DFT results

Sr5Sb2O2 (Ima2) was studied in HSE06 with independent particles, where its electronic contribution to the relative permittivity from HSE06 bands at the independent-particle level equals 6.05 and its absorption coefficient α at λ = 193 nm from the HSE06 band structure equals 90.68 per μm.